Simulation summary

According to BEEF-vdW, on RPBE's structures, SnNiCu2(100) (#59) (slab: large) has an adsorption energy of H by BEEF-vdW of -0.23 eV, an adsorption energy of S by BEEF-vdW of -1.21 eV and an adsorption energy of H less that of S by BEEF-vdW of 0.98 eV.